Calculated properties

MoSSe (space group R3m), two-dimensional structure, 1 layer / rVV10 (remark: doubtful) / surface electron affinity 4.66 eV
aluminum oxide (Al<sub>2</sub>O<sub>3</sub>) (space group C2/c), (001)-oriented surface, 11.6 Å film / PBEsol / surface electron affinity 2.53 eV [experiment: Al2O3 (phase not stated): surface electron affinity = 1.92 eV]
strontium copper zirconium sulfide (Sr<sub>2</sub>Cu<sub>2</sub>ZrS<sub>5</sub>) (space group C2/m), (10-1)-oriented surface, Cu termination above S, from the bulk band edges / r2SCAN / surface electron affinity 4.43 eV
Ge<sub>2</sub>O<sub>7</sub>Y<sub>2</sub> (space group P4<sub>3</sub>2<sub>1</sub>2), (001)-oriented surface, half a plane of Y<sub>2</sub>Ge<sub>2</sub>O<sub>2</sub> termination above O, from the bulk band edges / r2SCAN / surface electron affinity 1.79 eV
praseodymium yttrium sulfide (PrY<sub>3</sub>S<sub>6</sub>) (space group P2<sub>1</sub>/m), (30-1)-oriented surface, S termination above 2 S, from the bulk band edges / r2SCAN (remark: 4f levels left out) / surface electron affinity 4.95 eV
chalcopyrite AgAlTe<sub>2</sub>, (101)-oriented surface, Te termination above Al, from the bulk band edges / r²SCAN+rVV10 / surface electron affinity 3.71 eV
F<sub>4</sub>KMoNaO<sub>2</sub> (space group P4/nmm), (001)-oriented surface, O termination above Na, from the bulk band edges / r2SCAN / surface electron affinity 6.06 eV
B<sub>2</sub>Ba<sub>2</sub>CdO<sub>6</sub> (space group C2/m), (001)-oriented surface, Ba termination above 2 O, from the bulk band edges / HSE06 / surface electron affinity -0.02 eV
melilite-type Ba<sub>2</sub>Ge<sub>2</sub>MgO<sub>7</sub>, (101)-oriented surface, O (out of GeO) termination above Ba, 2 O, Ge (out of GeO) and MgO, from the bulk band edges / r2SCAN / surface electron affinity 1.68 eV
C2H10Ga2Ge4N2O12 (space group P-1), (1-20) surface, ending in 2 O over 2 H, from the bulk band edges / HSE06 / surface electron affinity 2.81 eV
As<sub>2</sub>S<sub>6</sub>Sn<sub>3</sub> (space group P-3), (10-11)-oriented surface, 13.2 Å film / HISS / surface electron affinity 3.32 eV
SrLa2Ta2N6 (space group I4/mmm), (101) surface, ending in TaN over N, from the bulk band edges / r2SCAN / surface electron affinity 3.17 eV